DFT results

compound	symmetry	functional	largest longitudinal e [C/m²]	largest longitudinal d [pC/N]	largest shear d [pC/N]	size of hydrostatic d [pC/N]	largest longitudinal g [mV m/N]	largest thickness coupling k2 [%]
Sr3Ta6Si4O26	P-62m	r2SCAN	1.02	6.4	12.7	0.0	22.5	1.6
Th3P4	I-43d	r2SCAN	0.56	4.8	8.3	0.0	15.6	0.5
LaMgAuP2	P3m1	r2SCAN	1.10	9.6	15.8	6.5	42.7	4.2
Ta3W(PO4)6	R3	r2SCAN+U and HSE06	0.14	1.4	2.4	0.8	17.2	0.2
orthorhombic ZrMo2O8	-	r2SCAN	0.58	8.3	16.5	6.8	70.9	3.0
AgMgGaSe3	Cm	r2SCAN+rVV10 and r2SCAN	0.23	5.0	13.4	0.5	65.8	0.8
SrAg2SnSe4	I222	r2SCAN+rVV10 and r2SCAN	0.05	1.5	9.8	0.0	11.7	0.0
RbZnPO4	P21	r2SCAN	0.43	5.0	7.2	4.3	57.7	2.3
4H-AlN	P63mc	r2SCAN	0.99	2.8	3.7	0.3	35.3	2.9
CaYAsSe	R3m	r2SCAN+rVV10 and r2SCAN	0.15	1.3	2.6	0.2	7.9	0.1